{"compound": "glassy Si0.54B0.46Ox", "method": "r²SCAN+rVV10", "remark": "a learned potential made the glass", "longitudinal wave velocity [km s⁻¹]": 4.72, "transverse acoustic velocity [km s⁻¹]": 2.87}
{"compound": "matlockite-type BaClF", "space_group": "P4/nmm", "method": "revPBE", "longitudinal wave velocity v_l [km s⁻¹]": 3.62, "transverse elastic wave velocity [km s⁻¹]": 1.91, "characteristic Debye temperature Θ [K]": 217}
{"compound": "PtTe", "space_group": "R-3m", "method": "AM05", "longitudinal wave velocity v_l [km s⁻¹]": 2.83, "transverse elastic wave velocity [km s⁻¹]": 1.48, "characteristic Debye temperature Θ [K]": 170}
{"compound": "glassy B0.56Al0.18Mg0.18Si0.08Ox", "method": "r²SCAN+rVV10", "remark": "a learned potential made the glass", "longitudinal wave velocity [km s⁻¹]": 5.87, "transverse acoustic velocity [km s⁻¹]": 3.32}